Simulation summary

| Compound | Symmetry | Case | Method | Median phonon mean free path for heat conduction [nm] | Median v<sub>g</sub> (heat carriers) [km s⁻¹] | Median heat-carrier lifetime [ps] |
|---|---|---|---|---|---|---|
| Bi2MgPdO6 | P21/c | at 600 K | DFT (r2SCAN) | 18 | 2.3 | 6.9 |
| α-Ta<sub>3</sub>Ge | - | at 300 K | DFT (r2SCAN) | 60 | 2.2 | 23 |
| Ag2Cr3SbS8 | R-3m | at 600 K | DFT (r2SCAN) | 21 | 2.4 | 9.3 |
| monoclinic Sm<sub>2</sub>OS<sub>2</sub> | P2<sub>1</sub>/c | at 300 K | DFT (r2SCAN) | 42 | 2.3 | 16 |
| tetragonal Pt<sub>8</sub>Ti | I4/mmm | at 300 K | DFT (r2SCAN) | 15 | 1.8 | 6.9 |
| cubic MoCu<sub>3</sub>S<sub>4</sub> | P-43m | at 300 K | DFT (r2SCAN) | 43 | 1.9 | 21 |
| V9S8 | P1 | at 600 K | DFT (r2SCAN) | 28 | 3.3 | 7.7 |
| triclinic AuY<sub>3</sub>O<sub>6</sub> | P-1 | at 300 K | DFT (r2SCAN) | 86 | 3.1 | 24 |